Sc₄Cu₃Ag (No. 47) was studied in r²SCAN, where its unscreened Drude plasma energy equals 5.20 eV, its lowest unscreened intraband plasma energy over electric-field directions equals 5.12 eV, its lowest bulk plasmon energy equals 12.45 eV, its localized surface plasmon resonance quality factor −ε_1/ε_2 at 633 nm equals 0.38, its α_s (opaque sample) equals 40 % and its visible light transmittance of a 10 nm film equals 54 %.
Sn-Zn-Ga-O glass (cation ratio Sn:Zn:Ga = 41:34:25) was studied in r2SCAN+rVV10 (remark: a learned potential made the glass), where its density d equals 6.08 g/cm³.